DFT results

Task: estimate the PET-MAD-S 1.6 (machine-learned potential) result for ordered Cd₀.₅Zn₀.₅Se in No. 115.
Answer: unit cell volume (4 atoms) 102.5 Å³

Q: What does r²SCAN+rVV10 give for cesium copper scandium chloride (Cs₂CuScCl₆) in No. 225?
A: The unit cell volume is 1027 Å³, the number of atoms in the cell is 40 and the volume per atom is 25.67 Å³.